Simulation summary

Compound; Space group; Theory; Result
CaSn₄Se₅; R3̄m; PET-OMat-S (machine-learned potential); "cell volume V (hexagonal axes) 833.9 Å³; number of formula units Z 3; volume per atom 27.80 Å³"
Au5Li; P-62m; TM; "cell volume V 99.14 Å³; number of formula units Z 1"
NaMgBr2Cl; Pnma; r2SCAN; "cell volume V 489.6 Å³; number of formula units Z 4"
MgS₂; R3̄m; SevenNet-l3i5 (machine-learned potential); "cell volume V (hexagonal axes) 188.8 Å³; number of atoms in the cell 9"